Calculated properties

When an interstitial H atom in Cl2I2Ta [Immm, no. 71] is calculated with r²SCAN+rVV10 with HSE06 band edges (remark: further charges may be stable), the unpaired electrons (charge +1) is 0.00 and the unpaired electrons (charge 0) is 1.
When a K substitutional on Ga in wurtzite gallium mononitride [P63mc, no. 186] is calculated with r²SCAN with HSE06 band edges, the unpaired electrons (charge +1) is 3, the unpaired electrons (charge 0) is 2, the unpaired electrons (charge -1) is 1 and the unpaired electrons (charge -2) is 0.00.
We ran r²SCAN with HSE06 band edges on a Ni substitutional on Rh in HgRh2Se4 (mercury rhodium selenide) [Fd-3m, no. 227] and found that its unpaired electrons (charge 0) is 1 and its unpaired electrons (charge -1) is 2.
When a W substitutional on Nb in LaMg2NbN4 (lanthanum magnesium niobium nitride) [Pmn21, no. 31] is calculated with r²SCAN with HSE06 band edges (remark: further charges may be stable), the unpaired electrons (charge +1) is 0.00 and the unpaired electrons (charge 0) is 1.
We ran r²SCAN+rVV10 with HSE06 band edges on a Nb substitutional on Ti in titanium disulphide (TiS2) [R-3m, no. 166] and found that its unpaired electrons (charge +1) is 0.00 and its unpaired electrons (charge 0) is 1.
When a Nb substitutional on Zr in 1T-zirconium disulphide is calculated with r²SCAN+rVV10 with HSE06 band edges, the unpaired electrons (charge +1) is 0.00, the unpaired electrons (charge 0) is 1 and the unpaired electrons (charge -1) is 2.
We ran r²SCAN with HSE06 band edges on Cu vacancy in delafossite CuScO2 [R-3m] and found that its unpaired electrons (charge 0) is 1 and its unpaired electrons (charge -1) is 0.00.
We ran r²SCAN with HSE06 band edges on a Pt antisite on the Zn site in Ba3ZnPtO6 (barium zinc platinum oxide) [R-3c, no. 167] and found that its unpaired electrons (charge +2) is 0.00, its unpaired electrons (charge +1) is 1, its unpaired electrons (charge 0) is 0.00 and its unpaired electrons (charge -2) is 0.00.
When a La substitutional on Ba in BaF2O5TeW [P21/c, no. 14] is calculated with r²SCAN with HSE06 band edges (remark: further charges may be stable), the unpaired electrons (charge +1) is 0.00 and the unpaired electrons (charge 0) is 1.
When a S vacancy defect in CaAl4S7 (calcium aluminum sulfide) [Pmn21, no. 31] (site 4b at 0.12 0.31 0.31) is calculated with r²SCAN with HSE06 band edges (remark: further charges may be stable), the unpaired electrons (charge +2) is 0.00, the unpaired electrons (charge 0) is 0.00, the unpaired electrons (charge -1) is 1 and the unpaired electrons (charge -2) is 0.00.
We ran r²SCAN+rVV10 with HSE06 band edges on a Fe substitutional on In in InAlTe3 (indium aluminum telluride) [Cc, no. 9] and found that its unpaired electrons (charge 0) is 5 and its unpaired electrons (charge -1) is 4.
We ran r²SCAN+rVV10 with HSE06 band edges on Mg on Ga's site in La3ZnGaSe7 [P63] (remark: further charges may be stable) and found that its unpaired electrons (charge 0) is 1 and its unpaired electrons (charge -1) is 0.00.
We ran r²SCAN with HSE06 band edges on an Ag antisite on the Ca site in CaAg2O4 (calcium silver oxide) [I41/a, no. 88] and found that its unpaired electrons (charge 0) is 1 and its unpaired electrons (charge -1) is 0.00.
When Al vacancy in Al4CO4 [Cmc21] (site 8b at 0.23 0.34 0.79) is calculated with r²SCAN with HSE06 band edges (remark: further charges may be stable), the unpaired electrons (charge +3) is 0.00, the unpaired electrons (charge +2) is 1, the unpaired electrons (charge +1) is 0.00 and the unpaired electrons (charge -2) is 1.
When a Mg substitutional on In in Sc4In2O9 (scandium indium oxide) [P-3c1, no. 165] is calculated with r²SCAN with HSE06 band edges (remark: further charges may be stable), the unpaired electrons (charge 0) is 1 and the unpaired electrons (charge -1) is 0.00.
When an Y substitutional on Zr in ferroelectric orthorhombic zirconium(IV) oxide is calculated with r²SCAN with HSE06 band edges, the unpaired electrons (charge +1) is 0.00, the unpaired electrons (charge 0) is 1 and the unpaired electrons (charge -1) is 0.00.